First-principles data

Calculations on a neutral Fe vacancy (next to 3 Fe and 7 Ga) in ZrFe5Ga7 in Cm (26-atom cell, from the pure elements) with PBEsol yield a formation energy of 1.26 eV.
With HSE06, we obtain for a neutral Nb-on-Hf antisite in HfNb2VC4 in I4/mmm (32-atom cell, from the pure elements) (remark: doubtful: it includes the strain energy of another functional's geometry) a formation energy of 0.60 eV.
Calculations on a neutral rubidium self-interstitial in tetragonal AuRbC2 in P4/mmm (32-atom cell, from the pure elements) with OFR2 (remark: doubtful: it includes the strain energy of another functional's geometry) yield a formation energy of -0.21 eV.
Calculations on a neutral zinc-on-cadmium antisite defect (site 1 of 3) in rhombohedral Zn4Cd3O7 in R3m (42-atom cell, from the pure elements) with AM05 (remark: doubtful: it includes the strain energy of another functional's geometry) yield a formation energy of -1.11 eV.
Calculations on a neutral missing arsenic atom (site 1 of 6) in triclinic AlBAs2 in P1 (24-atom cell, from the pure elements) with r2SCAN+D4 yield a formation energy of 3.04 eV.
With r2SCAN, we obtain for a neutral missing tellurium atom in tetragonal strontium copper tellurate in I4/m (Te-rich) a formation energy of 8.94 eV.
With PBEsol, we obtain for a neutral Hf vacancy in CaHfO3 in Imma (30-atom cell, from the pure elements) a formation energy of 17.70 eV.
Calculations on a neutral Na vacancy in NaIn2GaI4 in P2/m (32-atom cell, from the pure elements) with WC (remark: doubtful: it includes the strain energy of another functional's geometry) yield a formation energy of 2.38 eV.
Calculations on a neutral missing oxygen atom in triclinic Ta2Bi4O11 in P-1 (site 2i at 0.09 0.61 0.12, O-rich) with r2SCAN yield a formation energy of 3.32 eV.
With PET-OMat-S (machine-learned potential), we obtain for a neutral aluminum-on-antimony antisite defect in orthorhombic Al6As5Sb in Pmm2 (72-atom cell, from the pure elements) a formation energy of 2.25 eV.
With HSE06, we obtain for a neutral missing iridium atom (site 1 of 3) in tetragonal Ga3CuIr4La2 in P-4m2 (30-atom cell, from the pure elements) (remark: doubtful: it includes the strain energy of another functional's geometry) a formation energy of 1.76 eV.
With PBEsol, we obtain for a neutral missing selenium atom (site 3 of 3) in monoclinic PtSc6Se5 in C2/m (36-atom cell, from the pure elements) a formation energy of 4.22 eV.
With PET-OMAD-S (machine-learned potential), we obtain for a neutral silver-on-gold antisite defect (next to 3 Ag, 7 Au and 2 Pt) in orthorhombic AgAu4Pt in Cmc2_1 (36-atom cell, from the pure elements) a formation energy of -0.03 eV.
With r2SCAN, we obtain for a neutral missing calcium atom in rhombohedral calcium cyanamide in R-3m (Ca-rich) a formation energy of 8.23 eV.
Calculations on a neutral missing platinum atom in tetragonal Pt2Rh in I4/mmm (27-atom cell, Pt-rich) with PBEsol yield a formation energy of 1.27 eV.
With r2SCAN, we obtain for a neutral missing yttrium atom in rhombohedral Cu15Pd2Y2 in R-3m (Y-rich) a formation energy of 3.90 eV.
With r2SCAN+rVV10+SOC, we obtain for a neutral missing aluminum atom (12-fold site) in tetragonal Al5RhY in P4/mmm (56-atom cell, from the pure elements) (remark: doubtful) a formation energy of 2.27 eV.
Calculations on a neutral missing silver atom in monoclinic AgGeAsO5 in C2/c (32-atom cell, from the pure elements) with HSE06 (remark: doubtful: it includes the strain energy of another functional's geometry) yield a formation energy of 1.49 eV.
With r2SCAN+rVV10, we obtain for a neutral copper interstitial defect in trigonal manganese(II) fluorosulfate in P-3 (33-atom cell, from the pure elements) (remark: doubtful) a formation energy of 2.12 eV.
With SevenNet-l3i5 (machine-learned potential), we obtain for a neutral missing oxygen atom (site 5 of 10) in triclinic hilgardite (Ca2H2B5O10Cl) in P1 (40-atom cell, from the pure elements) a formation energy of 6.08 eV.
Calculations on a neutral missing bismuth atom in rhombohedral Bi2CdK4 in R-3m (28-atom cell, from the pure elements) with r2SCAN+D4 yield a formation energy of 2.10 eV.
With r2SCAN+SOC, we obtain for a neutral missing cadmium atom (site 6 of 6) in rhombohedral HgCd6S5Se2 in R3m (42-atom cell, from the pure elements) (remark: doubtful: it includes the strain energy of another functional's geometry) a formation energy of 4.43 eV.
With r2SCAN, we obtain for a neutral Sc vacancy in Sc6TeO12 in R-3 (Sc-rich) a formation energy of 13.61 eV.
Calculations on a neutral O vacancy in La2BiO2 in I4/mmm (O-rich) with r2SCAN yield a formation energy of 5.80 eV.
Calculations on a neutral titanium-on-tantalum antisite defect (site 1 of 2) in rhombohedral NbTa2TiC3 in R3m (28-atom cell, from the pure elements) with BLYP (remark: doubtful: it includes the strain energy of another functional's geometry) yield a formation energy of -0.83 eV.
Calculations on a neutral Ti vacancy in ScTiAl6 in P4/mmm (64-atom cell, from the pure elements) with r2SCAN+D3(BJ)-ATM yield a formation energy of 1.68 eV.
With r2SCAN, we obtain for a neutral missing vanadium atom (site 2 of 4) in cubic RuV15 in Pm-3m (32-atom cell, Ru-rich) a formation energy of 2.23 eV.
With HSE06, we obtain for a neutral Cd vacancy (site 3 of 5) in Cd5Hg2S6Se in Imm2 (28-atom cell, from the pure elements) (remark: doubtful: it includes the strain energy of another functional's geometry) a formation energy of 4.99 eV.
Calculations on a neutral Ba interstitial in BaFeO6I in P312 (27-atom cell, from the pure elements) with r2SCAN+rVV10 (remark: not the ground state) yield a formation energy of -2.43 eV.
With HSE06, we obtain for a neutral Ti vacancy (next to 1 Al, 1 Nb, 8 Ru and 4 Ti) in Ti3Nb2Ru6Al in Pmm2 (24-atom cell, from the pure elements) (remark: doubtful: it includes the strain energy of another functional's geometry) a formation energy of 3.92 eV.
With r2SCAN-L, we obtain for a neutral Si vacancy (6-fold site) in Hf2ZrNi4Si4 in C2/m (33-atom cell, from the pure elements) (remark: doubtful: it includes the strain energy of another functional's geometry) a formation energy of 3.18 eV.
Calculations on a neutral Ge vacancy in Si4GeSn3 in P3m1 (32-atom cell, from the pure elements) with SevenNet-0 (machine-learned potential) yield a formation energy of 0.28 eV.